{"compound": "forsterite (Mg2SiO4)", "system": "silicon-site indium (InSi)", "method": "r2SCAN, against HSE06's band edges", "acceptor ionization energy [eV]": 2.23, "ionization energy of the deepest defect level, measured from the nearer band edge [eV]": 2.23}
{"compound": "MgHgSeS", "space_group": "R3m", "system": "magnesium-site silver (AgMg)", "method": "a hydrogen-like model (on r2SCAN+rVV10's band mass)", "remark": "a hydrogen-like estimate", "acceptor ionization energy [eV]": 0.06, "ionization energy of the deepest defect level, measured from the nearer band edge [eV]": 0.06}